* monoclinic K3PaF7 (Cm, no. 8): DFT-r2SCAN electrons per atom (filled shells, K 3p) 6.0, band centre from the valence band top (filled shells, K 3p) -14.61 eV, electrons per atom (filled shells, Pa 6d) 1.1, band centre from the valence band top (filled shells, Pa 6d) -7.21 eV, electrons per atom (filled shells, Pa 5f) 1.7, band centre from the valence band top (filled shells, Pa 5f) -2.62 eV
* Hf5Ru6Sb (Immm): DFT-r2SCAN interband ε2 (0.5 eV) 25, interband ε2 (0.75 eV) 15, interband ε2 (1 eV) 14, interband ε2 (1.25 eV) 19, interband ε2 (1.5 eV) 27, interband ε2 (2 eV) 20